[PET-MAD-S 1.6 (machine-learned potential)] hexagonal HfSiO4 (space group P63mc, No. 186): volume of the unit cell = 274.8 Å³, number of formula units Z = 2, volume per atom = 22.90 Å³